DFT results

chalcopyrite AgGaSe2 [I-42d], Ga vacancy; r2SCAN+rVV10 with HSE06 band edges (remark: further charges may be stable); E_rel (e⁻ capture at q = -1) 0.08 eV; emission linewidth at 300 K for electron capture by the -1 charge state 0.16 eV
monoclinic ZrO2 [P2_1/c, no. 14], Ta_Zr defect; r2SCAN with HSE06 band edges; E_rel (h⁺ capture at q = 0) 0.70 eV; average phonon energy ⟨ħω⟩ for hole trapping at a defect of charge 0 81 meV; lower bound on the Huang–Rhys factor S for hole capture in charge state 0 8.7; ΔE_b (classical, nonradiative hole capture, q = 0) 4.63 eV; emission maximum assuming radiative hole capture by a center of charge 0 3.60 eV; emission linewidth at 300 K for hole capture by the 0 charge state 0.59 eV